formula & space group & functional & result \\
\hline
rock-salt RbCl & Fm-3m & DFT (LDA) & unit-cell volume 259.8 Å³; number of atoms in the cell 8 \\
half-Heusler MnIrSn & - & r2SCAN+rVV10 & unit-cell volume (12 atoms) 228.5 Å³ \\
Zr4Ta4Rh & I4/mmm & hybrid DFT (HSE06) & unit-cell volume (Z = 2) 346.8 Å³ \\
Ga$_{2}$AlN$_{2}$As & P3m1 & WC & unit-cell volume 174.6 Å³; number of formula units Z 2 \\
Ta$_{3}$VSe$_{10}$ & Pmm2 & DFT (PBE) & unit-cell volume 363.7 Å³; number of atoms in the cell 14; volume per atom 25.98 Å³ \\
KZrBi & I4/mmm & r2SCAN+rVV10 & unit-cell volume (12 atoms) 383.6 Å³ \\
ReOs3B2 & P3m1 & DFT (r2SCAN) & unit-cell volume (Z = 1) 69.90 Å³ \\
zinc monoxide & P6$_{3}$mc & PET-MAD-S 1.6 (machine-learned potential) & unit-cell volume 235.9 Å³; number of formula units Z 10 \\
iseite (Mn$_{2}$Mo$_{3}$O$_{8}$) & - & HSEsol & unit-cell volume 289.6 Å³; number of formula units Z 2; volume per atom 11.14 Å³ \\
strontium molybdate(VI) & P2$_{1}$/m & DFT (r2SCAN) & unit-cell volume 184.5 Å³; number of atoms in the cell 12 \\
cattierite (cobalt disulphide) & - & HSEsol & unit-cell volume (12 atoms) 168.4 Å³ \\
Sn$_{2}$InN & R-3m & MACE-MPA-0 (machine-learned potential) & unit-cell volume (hexagonal axes) 260.9 Å³; number of atoms in the cell 12; volume per atom 21.74 Å³ \\
Hf$_{3}$NbAl$_{2}$C$_{2}$ & P3m1 & SOGGA & unit-cell volume 124.9 Å³; number of formula units Z 1 \\
Cd$_{4}$S$_{2}$TeSe & Pm & Stillinger-Weber (force field) & unit-cell volume (8 atoms) 221.0 Å³ \\
Ca2Ni3O8 & R-3m & r2SCAN+U+rVV10 & unit-cell volume (hexagonal axes, 39 atoms) 431.3 Å³ \\
ZrTi3Si4 & Pm & PET-OMat-S (machine-learned potential) & unit-cell volume 125.7 Å³; number of formula units Z 1 \\
TiRh$_{2}$In & Fm-3m & DFT (r2SCAN) & unit-cell volume 248.3 Å³; number of formula units Z 4 \\
Li$_{3}$Ru$_{17}$ & P-6m2 & DFT (r2SCAN) & unit-cell volume 277.4 Å³; number of atoms in the cell 20 \\
manganous oxide & P6$_{3}$/mmc & r2SCAN+U & unit-cell volume (Z = 10) 219.6 Å³ \\
(SOCl$_{2}$)$_{2}$(Cl$_{2}$) & P-1 & r2SCAN+D4 & unit-cell volume 260.5 Å³; number of atoms in the cell 10; volume per atom 26.05 Å³ \\
Dion–Jacobson KSr$_{2}$Nb$_{3}$O$_{10}$ & - & DFT (r2SCAN) & unit-cell volume 927.4 Å³; number of atoms in the cell 64; volume per atom 14.49 Å³ \\
V$_{3}$GaN & Cmcm & DFT (r2SCAN) & unit-cell volume 236.8 Å³; number of atoms in the cell 20 \\
InCuFe2Te4 & I-42m & MACE-MPA-0 (machine-learned potential) & unit-cell volume (Z = 2) 475.7 Å³ \\
LiPtGa & P63/mmc & r2SCAN+rVV10 & unit-cell volume (Z = 2) 86.18 Å³ \\
Fe$_{2}$PtNi$_{5}$ & Pmmm & EAM (force field) & unit-cell volume 90.36 Å³; number of atoms in the cell 8; volume per atom 11.30 Å³ \\
PbZnO$_{2}$ & Ima2 & hybrid DFT (HSE06) & unit-cell volume (Z = 4) 250.6 Å³ \\
Pt3 S1 Se4 Te1 & #156 & rVV10 & unit-cell volume 198.6 Å³; number of atoms in the cell 9; volume per atom 22.07 Å³ \\
EuIn$_{4}$ & C2/m & DFT (r2SCAN) & unit-cell volume (20 atoms) 556.4 Å³ \\
RbAu & P-6m2 & DFT (PBEsol) & unit-cell volume (Z = 1) 79.83 Å³ \\
Mg14AlSb & P-6m2 & DFT (PBE) & unit-cell volume (Z = 1) 359.6 Å³; volume per atom 22.47 Å³ \\
RuSi & Immm & rev-vdW-DF2 & unit-cell volume 107.3 Å³; number of formula units Z 4 \\
Sr$_{2}$Zn$_{4}$GeSi$_{3}$ & P-4m2 & PET-OMAD-S (machine-learned potential) & unit-cell volume 188.6 Å³; number of formula units Z 1; volume per atom 18.86 Å³ \\